Ca2Cd3ZnO6 [C2] | HSE | calculated Eg (direct): 2.615 eV
SrLa₂MgIr [P4/mmm] | r²SCAN | calculated E_gap with SO coupling: 0.00 eV
AgCu₃ [P4/nmm] | r²SCAN | reflectance at 589 nm: 74.78 % | 589 nm refractive index: 0.992 | optical extinction coefficient at a wavelength of 589 nm: 3.430 | optical extinction coefficient at a wavelength of 193 nm: 1.534
Ba₂Zn₃ [R3̄m] | r²SCAN+SOC | ΔEf: -0.1 eV per atom
CaAuSi [P4/nmm] | MACE-MPA-0 (machine-learned potential) | lowest optical phonon frequency at Γ (imaginary shown as negative): 48.21 cm⁻¹
RbSrCdCl₅ [C2/c] | r²SCAN+rVV10 | me*: 0.55 m₀
Ga₂Al₃Sb₃Te₃ [P1] | HSE | calculated minimum vertical gap between the valence and conduction bands: 1.47 eV
Sr₅As₂OSe [Cmc2₁], for T = 600 K | r²SCAN+rVV10 | a-axis lattice thermal conductivity: 1.1 W/(m·K) | phonon thermal conductivity along b: 0.62 W/(m·K) | c-axis lattice thermal conductivity: 0.58 W/(m·K)
LaOS [Cmce] | r²SCAN | isochoric specific heat capacity (298 K): 0.351 J g⁻¹ K⁻¹
InSnSb₂ [R3̄m] | GGA-PBEsol | lowest optical phonon frequency at Γ (imaginary shown as negative): 84.47 cm⁻¹
Ba₂Co₂AlF₁₁ [P3₂] | r²SCAN+U | formation energy relative to the convex hull: 32 meV per atom | ρ: 4.78 g cm⁻³
monoclinic Ga₂Se₃, Seᵢ | r²SCAN with HSE06 band edges (remark: further charges may be stable) | unpaired-spin count for q = +2: 0.00 | unpaired-spin count for q = +1: 1 | unpaired-spin count for q = 0: 0.00 | unpaired-spin count for q = -2: 0.00
SrGa2(P2O7)2 [P-1] | r²SCAN | isochoric specific heat capacity (298 K): 0.582 J g⁻¹ K⁻¹
Zn4In5Ga3S16 [R-3m] | r²SCAN | net spin moment: 0.0 Bohr magnetons per atom
film of InGaSb₂(100) [P4̄m2] [zincblende (110)] on AgInTe₂(110) [I4̄2d] | r²SCAN+rVV10 with HSE06 band edges (remark: not checked against measurements) | valence band offset ΔEv (positive if lower in AgInTe₂): 0.50 eV | conduction band offset ΔEc (positive if lower in AgInTe₂): -0.19 eV
MgB [R-3m], (0001) surface, ending in Mg over 2 B | r²SCAN | WF: 4.2 eV